{"formula": "SiO2/4H-SiC(0001) interface with Al on the Si site", "case": "1.74 x 10^14 cm^-2", "xc": "hybrid DFT (HSE06)", "remark": "includes band bending; an idealized interface; this method failed its lab check", "electron potential energy step due to the dopant, SiO2 side minus SiC side [eV]": 0.33}